Within r2SCAN, orthorhombic LuSeO₃Cl in Pnma is found to have a total spin moment per formula unit of 0.00 μB.

monoclinic SnZnLi₂Se₂S₂ in P2₁ was studied in r2SCAN, where its total spin moment per formula unit equals 0.00 μB.

orthorhombic AlFeMgO₄ in Imma was studied in r2SCAN (remark: not the ground state), where its total spin moment per formula unit equals 5.00 μB.

hexagonal PbHf₂B in P6₃/mmc was studied in r2SCAN, where its total spin moment per formula unit equals 0.00 μB.

Na2IrO3 in C2/m was studied in r²SCAN0, where its total spin moment per formula unit equals 1.00 μB.

B2 CoAl in Pm-3m was studied in revTPSS, where its total spin moment per formula unit equals 0.00 μB.

Within r²SCAN+rVV10, ThGeTe4 in Cmc21 is found to have a total spin moment per formula unit of 0.00 μB.

triclinic TiZrCa₂Ge₂O₁₀ in P1̄ was studied in r2SCAN, where its total spin moment per formula unit equals 0.00 μB.

trigonal Y₂LaSi in P3̄m1 was studied in r2SCAN (remark: the magnetic order is undecided), where its total spin moment per formula unit equals 0.4 μB.

Within r²SCANh, orthorhombic Sn₄PdCa₂₃O₃₂ in Cmmm is found to have a total spin moment per formula unit of 0.00 μB.

orthorhombic Ta₃Sc₂Ge₄ in Pnma was studied in r2SCAN, where its total spin moment per formula unit equals 0.00 μB.

Within r²SCAN+rVV10, Tl3PO4 in P63 is found to have a total spin moment per formula unit of 0.00 μB.